Calculated properties

Formula & Space group & Method & Result \\
\hline
rocksalt potassium fluoride & - & MACE-MPA-0+D3(BJ) (machine-learned potential) & unit cell volume 153.2 Å³; number of atoms in the cell 8 \\
BaGe$_{2}$F$_{6}$ & Immm & GGA-PBEsol & unit cell volume 283.0 Å³; number of atoms in the cell 18 \\
Na2MgUSe4 & P2/m & r²SCAN+rVV10 & unit cell volume (8 atoms) 194.6 Å³ \\
CsPbBrCl$_{2}$ & P4/mmm & PET-OMAD-S (machine-learned potential) & unit cell volume (5 atoms) 185.5 Å³ \\
BaDy$_{2}$CoO$_{5}$ & Immm & r²SCAN+U & unit cell volume 248.2 Å³; number of formula units Z 2 \\
Zr$_{3}$N & P6$_{3}$22 & HSE & unit cell volume (Z = 2) 145.1 Å³ \\
ordered Mg$_{0.4}$Zn$_{0.6}$Te & R3m & GGA-PBE & unit cell volume (hexagonal axes, 30 atoms) 944.8 Å³ \\
TlSrO$_{2}$ & Cmmm & r²SCAN & unit cell volume (Z = 4) 268.2 Å³ \\
Pd$_{3}$CoS$_{2}$Te$_{2}$ & P3m1 & r²SCAN & unit cell volume (Z = 1) 145.0 Å³ \\
RbY7Te20 & Cm & r²SCAN+rVV10 & unit cell volume 3527 Å³; number of formula units Z 4 \\
La3MgIn3 & C2/m & r²SCAN & unit cell volume 874.7 Å³; number of formula units Z 4 \\
H2NbSbO6 & R-3 & GGA-PBE & unit cell volume (hexagonal axes) 273.8 Å³; number of formula units Z 3 \\
La$_{3}$YCu$_{2}$O$_{8}$ & P4mm & r²SCAN & unit cell volume (14 atoms) 193.6 Å³; volume per atom 13.83 Å³ \\
TlVW$_{2}$O$_{8}$ & Imma & PBE+U & unit cell volume 621.1 Å³; number of atoms in the cell 48; volume per atom 12.94 Å³ \\
Pb$_{6}$STe$_{5}$ & P$\bar{3}$m1 & r²SCAN & unit cell volume 400.3 Å³; number of atoms in the cell 12 \\
InGaSe2 & P-3m1 & MACE-MPA-0+D3(BJ) (machine-learned potential) & unit cell volume (8 atoms) 220.4 Å³; volume per atom 27.55 Å³ \\
lithium hexafluorophosphate & R$\bar{3}$ & GGA-PBEsol & unit cell volume (hexagonal axes, Z = 3) 253.3 Å³ \\
NaSrIrH6 & F-43m & r²SCAN & unit cell volume 413.6 Å³; number of formula units Z 4; volume per atom 11.49 Å³ \\
Li$_{3}$CrF$_{6}$ & P$\bar{4}$n2 & PBE+U & unit cell volume (Z = 2) 208.4 Å³; volume per atom 10.42 Å³ \\
Fe$_{2}$OCl$_{4}$ & C2/m & r²SCAN+U+rVV10 & unit cell volume (Z = 2) 390.0 Å³ \\
Pt$_{5}$NiAg$_{4}$ & P4/mmm & WC & unit cell volume (10 atoms) 152.7 Å³ \\
ScLuS$_{3}$ & R$\bar{3}$c & MACE-MPA-0 (machine-learned potential) & unit cell volume (hexagonal axes, Z = 6) 705.6 Å³ \\
Co$_{3}$Ni$_{3}$Sn$_{4}$TeS$_{3}$ & Cm & r²SCAN & unit cell volume 461.9 Å³; number of formula units Z 2 \\
Zn4Cu3Ag & R-3m & optPBE-vdW & unit cell volume (hexagonal axes, Z = 3) 341.2 Å³ \\